Simulation summary

## AlB2N2P (I-4m2), -1.2% biaxial strain in the (001) plane
HSE06@PBE results
calculated band gap: 1.87 eV

## NdZnPO (R-3m)
DFT (PBE) results
remark: 4f levels left out
calculated band gap: 1.21 eV

## GaOSbSr (R3m)
HSE06 hybrid DFT results
calculated band gap: 1.67 eV

## AlF4K (R-3m), spin polarisation off
r2SCAN meta-GGA results
calculated band gap: 6.68 eV